formula; space group; theory; result
CuSnTe₃Tl; P2₁/m; r2SCAN+rVV10; "average net Bader charge per Tl atom 0.46 e; average net Bader charge per Cu atom 0.19 e; average net Bader charge per Sn atom 0.86 e; average net Bader charge per Te atom -0.50 e"
Rb4IO6; R-3c; r²SCAN; "average net Bader charge per Rb atom 0.86 e; average net Bader charge per I atom 3.59 e; average net Bader charge per O atom -1.17 e"
CsCdMnCl6; C2; r2SCAN+U+rVV10; "average net Bader charge per Cs atom 0.90 e; average net Bader charge per Cd atom 1.22 e; average net Bader charge per Mn atom 1.62 e; average net Bader charge per Cl atom -0.62 e"